Formula; Space group; Case; Functional; Result
monoclinic Al3 Ni6 Si1; P21/m; -; DFT (r2SCAN); "electron occupation of the 3d subshell per nickel atom 8.9; centre of gravity of the occupied Ni 3d states with respect to the Fermi energy -2.28 eV; electron occupation of the 3p subshell per aluminum atom 2.4; centre of gravity of the occupied Al 3p states with respect to the Fermi energy -4.60 eV; electron occupation of the 3p subshell per silicon atom 3.0; centre of gravity of the occupied Si 3p states with respect to the Fermi energy -5.16 eV"
orthorhombic S3 Sn1 Zr1; Pnma; substitutional N impurity at the S site, on the 4c site with fractional coordinates (0.01, 0.25, 0.89); r2SCAN+rVV10 with HSE06 band edges; "(0/-1) level relative to the valence band maximum 0.02 eV; (0/-1) level's depth below the conduction band minimum 1.51 eV"
monoclinic La1 O12 P4 Rb1; P21; -; DFT (r2SCAN); formation energy from the elements -2.7 eV per atom
orthorhombic Cu1 Ga1 Zn3; Cmcm; -; DFT (r2SCAN); "electron occupation of the 3d subshell per copper atom 9.8; centre of gravity of the occupied Cu 3d states with respect to the Fermi energy -3.63 eV; electron occupation of the 3d subshell per zinc atom 10; centre of gravity of the occupied Zn 3d states with respect to the Fermi energy -7.99 eV; electron occupation of the 4s subshell per gallium atom 1.6; centre of gravity of the occupied Ga 4s states with respect to the Fermi energy -6.88 eV"
triclinic Ca1 Fe1 O6 Si2; P-1; -; r2SCAN+U; "E_VBM − E_VBM(opposite spin) 1.27 eV; E_CBM(opposite spin) − E_CBM 0.12 eV"
triclinic Ca1 Mn2 O14 P4; P1; -; r2SCAN+U; "electron effective mass in a direction tilted 9 degrees from the a axis 0.64 mₑ; electron effective mass at 9° from the normal to the ac plane 0.86 mₑ"
tetragonal CoPt(101)/trigonal Ni2In3(10-10); -; -; r2SCAN+rVV10; "ideal work of separation 3.22 J/m²; minimum interfacial distance 2.46 Å; work function difference (CoPt minus Ni2In3) 0.95 eV"
tetragonal Mg5 Pd4 Pt1; P4/mmm; [100]–[001] shear strain: +1.12%; DFT (r2SCAN); "energy relative to the unstrained structure 0.457 meV/atom; shearing stress 0.846 GPa"
monoclinic Bi2 La1 Rb3 S6; C2/m; -; r2SCAN+rVV10; "electron occupation of the 4p subshell per rubidium atom 6.0; Rb 4p-band center vs. VBM (occupied states) -10.27 eV; electron occupation of the 5d subshell per lanthanum atom 1.7; electron occupation of the 4f subshell per lanthanum atom 0.2; La 4f-band center vs. VBM (occupied states) -0.94 eV; electron occupation of the 6s subshell per bismuth atom 2.0"
pyrochlore mercury pyroantimonate; -; calculated at 600 K; DFT (r2SCAN); "frequency at which the normalised accumulated lattice thermal conductivity reaches 50% 46 cm^-1; frequency at which the normalised accumulated lattice thermal conductivity reaches 90% 296 cm^-1"
NaInTe2; I4/mcm; -; hybrid DFT (HSE06); "electronic contribution to the dielectric constant 7.66; frequency of the softest optical mode at the Brillouin-zone center 31 cm^-1; maximum zone-center phonon frequency with LO-TO splitting 193 cm^-1"
rhombohedral Al3 Hf2 W1; R-3m; +3% uniaxial deformation along [0001], cell otherwise fixed; LDA (VWN); density of states N(E) averaged over approximately EF ± 0.2 eV 0.681 states/eV per atom